Calculations on KHBr2 (I4/mcm) with GGA-PBEsol yield a V/N of 27.1 Å3/atom. Calculations on Ga₂Al₂P₃Bi (P3m1, No. 156) with PET-OMAD-S (machine-learned potential) yield a V/N of 22.6 Å3/atom. With r²SCAN, we obtain for Co₂Ni₅Pd₅ (C2/m, No. 12) a V/N of 12.6 Å3/atom. Calculations on Ti₅Pt₅GaGe₂Si₂ (I4̄m2, No. 119) with r²SCAN yield a V/N of 17.3 Å3/atom.